DFT results

PmHICl (space group R3m) / r2SCAN+rVV10 / minimum Pm–H interatomic distance: 2.30 Å / minimum Pm–Cl interatomic distance: 2.87 Å / minimum H–I interatomic distance: 3.14 Å
Y3Ni2Rh7 (space group R-3m) / r2SCAN meta-GGA / ⟨q_Bader⟩(Y): 1.73 e / ⟨q_Bader⟩(Ni): -0.11 e / ⟨q_Bader⟩(Rh): -0.71 e